Simulation summary

Calculations on Tl2Sr2US6 (thallium strontium uranium sulfide) (#12) with r2SCAN+rVV10 shifted to the HSE06 gap yield a refractive index na at 589 nm of 2.50, an index of refraction for b-polarized light (589 nm) of 2.68 and a RI (λ = 589 nm, ⊥ ab plane) of 2.68.